tetragonal Nb5Pd4Pt in P4/mmm, no. 123 by DFT-r2SCAN → unscreened plasma energy of free electrons 6.09 eV, least unscreened plasma energy over polarisations 5.24 eV, lowest plasmon 12.14 eV, plasmonic quality −ε1/ε2 at 633 nm 0.60, sunlight absorbed by an opaque piece 33 %, daylight through a 10 nm film 21 %
rhombohedral Ni3Zn2P in R-3m, no. 166 by DFT-r2SCAN → unscreened plasma energy of free electrons 4.65 eV, least unscreened plasma energy over polarisations 3.52 eV, lowest plasmon 19.44 eV, plasmonic quality −ε1/ε2 at 633 nm 0.33, sunlight absorbed by an opaque piece 41 %, daylight through a 10 nm film 29 %